Simulation summary

- BaSrMgH6 (space group P3m1, No. 156): HSE06 volume of the conventional unit cell 117.6 Å³, number of formula units Z 1
- SnSi2O6 (space group C2, No. 5): PET-OMat-S (machine-learned potential) volume of the conventional unit cell 267.9 Å³, number of atoms in the cell 18
- NbReB (space group Fmmm, No. 69): SevenNet-l3i5 (machine-learned potential) volume of the conventional unit cell (24 atoms) 304.4 Å³
- ordered Zr0.5Ti0.5O2 (space group I41/a, No. 88): PET-MAD-S 1.6 (machine-learned potential) volume of the conventional unit cell (24 atoms) 257.6 Å³
- TbCoH6 (space group R-3m, No. 166): r²SCAN volume of the conventional unit cell (hexagonal axes) 176.9 Å³, number of formula units Z 3
- ordered W0.25Mo0.75O2 (space group P2/m, No. 10): r²SCAN volume of the conventional unit cell (12 atoms) 132.0 Å³
- fluorite CeO2: revTPSS volume of the conventional unit cell 160.7 Å³, number of atoms in the cell 12, volume per atom 13.39 Å³
- TiSn2C3 (space group P63mc): r²SCAN volume of the conventional unit cell (Z = 2) 180.7 Å³